Calculated properties

Within DFT-PBEsol, In3Ge2Bi2 (C2/m) is found to have a cell volume V of 378.4 Å³ and a number of atoms in the cell of 14.